- Ga5HO8 [P63mc]: r²SCAN conventional cell volume (28 atoms) 266.3 Å³, volume per atom 9.510 Å³
- In2BP3O12 [P63/m]: HSE06 volume of the unit cell 461.5 Å³, number of atoms in the cell 36, volume per atom 12.82 Å³
- MnRbSe2 [I-4m2]: LDA cell volume (Z = 2) 207.3 Å³, volume per atom 25.91 Å³
- Ba2O11Te2V2 [P21/m]: r2SCANh volume of the unit cell 552.8 Å³, number of atoms in the cell 34
- PbV4Se8 [C2/m]: r²SCAN cell volume (26 atoms) 632.3 Å³
- S2Se2SnZr [P3m1]: rev-vdW-DF2 unit cell volume (6 atoms) 145.3 Å³
- IrPd [P4/mmm]: r²SCAN volume of the unit cell 29.07 Å³, number of atoms in the cell 2
- V10MnCuSi4 [I-42m]: BEEF-vdW cell volume (32 atoms) 406.7 Å³
- Co4SiY [Cmmm]: r²SCAN unit-cell volume (12 atoms) 167.3 Å³
- C5Si2Ti2W [P3m1]: vdW-DF3-opt1 volume of the conventional unit cell (10 atoms) 119.3 Å³, volume per atom 11.93 Å³
- SSe3Zr2 [C2/m]: r2SCAN+rVV10 unit cell volume 601.3 Å³, number of formula units Z 4, volume per atom 25.05 Å³
- AlF6Gd [R-3]: r²SCAN unit-cell volume (hexagonal axes) 354.7 Å³, number of formula units Z 3
- Al2BrITe2 [Cm]: LDA volume of the unit cell (12 atoms) 392.0 Å³, volume per atom 32.67 Å³
- GaNi3Zr2 [P63/mmc]: PBE unit-cell volume 176.2 Å³, number of formula units Z 2, volume per atom 14.68 Å³
- GeHfNi4Zn2 [P4/mmm]: PBEsol volume of the unit cell (8 atoms) 101.1 Å³, volume per atom 12.63 Å³
- LaPd2Sb [R-3m]: revTPSS conventional cell volume (hexagonal axes) 261.0 Å³, number of atoms in the cell 12, volume per atom 21.75 Å³
- CaNi2P2 [I4/mmm]: r2SCAN+rVV10 volume of the conventional unit cell 139.6 Å³, number of formula units Z 2
- CdMgN2Sr [I4mm]: LDA unit-cell volume (Z = 2) 164.6 Å³
- high-temperature tetragonal niobium oxyphosphate: PBEsol unit cell volume 169.4 Å³, number of atoms in the cell 14
- O5SnW [Cm]: PET-MAD-S 1.6 (machine-learned potential) cell volume 539.2 Å³, number of formula units Z 6, volume per atom 12.84 Å³
- FePtNi [Amm2]: SevenNet-l3i5 (machine-learned potential) (remark: doubtful: it relaxed to a cell whose proportions differ from the given one's by over 8%) unit cell volume 153.3 Å³, number of atoms in the cell 12
- F2FeO2Pb2 [I4/mmm]: HSE03 cell volume V 219.8 Å³, number of atoms in the cell 14, volume per atom 15.70 Å³
- Lu4O5 [I4cm]: r²SCAN cell volume 1113 Å³, number of atoms in the cell 72
- Cd4Se2Te3Zn [R3m]: PET-MAD-S 1.6+D3(BJ) (machine-learned potential) cell volume (hexagonal axes) 920.4 Å³, number of formula units Z 3, volume per atom 30.68 Å³
- B7Br3Cl3CoMnMo4N7NiS7Se [P3]: r2SCAN+rVV10 conventional cell volume 1158 Å³, number of formula units Z 2
- Ba2S4Ti [Pnma]: r2SCAN+rVV10 cell volume V 763.0 Å³, number of formula units Z 4
- LiNaO [Cmmm]: MACE-MPA-0+D3(BJ) (machine-learned potential) cell volume V 148.5 Å³, number of atoms in the cell 12
- Ca3GeS [Imma]: r²SCAN unit cell volume 568.5 Å³, number of formula units Z 4, volume per atom 28.43 Å³
- CdCu2F8Zn [I422]: SevenNet-0 (machine-learned potential) cell volume V 288.1 Å³, number of atoms in the cell 24, volume per atom 12.01 Å³
- Cu2O(SO4) [C2/m]: r²SCAN cell volume 381.1 Å³, number of atoms in the cell 32
- BaGeO6Te [P312]: r²SCAN unit cell volume 132.2 Å³, number of formula units Z 1
- Hg5Se2Te3 [Imm2]: MACE-MPA-0 (machine-learned potential) unit cell volume 693.4 Å³, number of atoms in the cell 20, volume per atom 34.67 Å³